{"formula": "Ir(111) deposited on LaOBr(001) (matlockite structure)", "xc": "r²SCAN+rVV10 with HSE06 band edges", "Schottky barrier Φn [eV]": 2.29}
{"formula": "Co₄Ca₃Si₄", "sg": "I4̄3m", "xc": "r2SCAN", "E_form [eV/atom]": -0.51}
{"formula": "Ti₂AlN(0001) on a ZnAl₂O₄(111) substrate", "xc": "r²SCAN+rVV10", "shortest interatomic distance across the interface [angstrom]": 2.07}
{"formula": "Ca2Rh4ZnAs3", "sg": "P-4m2", "xc": "r2SCAN", "magnitude of CQ(Zn) [MHz]": 1.31, "highest Zn NQR frequency [MHz]": 0.394}